Calculated properties

ZrSnSe4 [Cmc21, orthorhombic] was studied in r2SCAN+rVV10, where its layer exfoliation energy equals 19.7 meV/Å^2, its per-atom exfoliation energy equals 68 meV atom⁻¹ and its monolayer ionization energy equals 5.24 eV.